Computed values

formula & space group & functional & remark & magnetic moment per formula unit [μB] \\
\hline
Sc$_{16}$Ge$_{7}$SbSe$_{32}$ & P$\bar{4}$3m, #215 & HSEsol & - & 0.00 \\
Zn2AlO2N & Pca21 & r²SCAN & - & 0.00 \\
ScBC & P6$_{3}$/mmc, #194 & r²SCAN+rVV10 & - & 0.00 \\
Mo$_{6}$N$_{7}$ & Fm$\bar{3}$m, #225 & r²SCAN & - & 0.00 \\
MnCoRhSi & F$\bar{4}$3m, #216 & r²SCAN & - & 5.0 \\
Sr$_{2}$FeReO$_{6}$ (SFRO) & I4/m, #87 & r²SCAN & - & 3.0 \\
Na$_{2}$CaB$_{2}$O$_{5}$ & C2, #5 & r²SCAN & - & 0.00 \\
Bi$_{2}$Rh$_{2}$O$_{7}$ & Fd$\bar{3}$m, #227 & r²SCAN & - & 0.36 \\
SrY$_{3}$Si$_{4}$ & Pmmn, #59 & r²SCAN+rVV10 & - & 0.00 \\
CsKTe & P6$_{3}$, #173 & SCAN & - & 0.00 \\
monoclinic perovskite bismuth manganite & C2/c, #15 & r²SCAN+U & - & 4.0 \\
GaCr$_{3}$Se$_{6}$ & P3m1, #156 & r²SCAN & - & 8.94 \\
nickel orthoborate kotoite & - & r²SCAN & in its own antiferromagnetic order & 0.00 \\
CuCrSe$_{2}$ (copper chromium diselenide) & R3m, #160 & r²SCAN & - & 0.00 \\
K4PtO4 & I4/m & r²SCAN & - & 2.00 \\
BaPd$_{3}$Si$_{2}$ & Imma, #74 & r²SCAN & - & 0.00 \\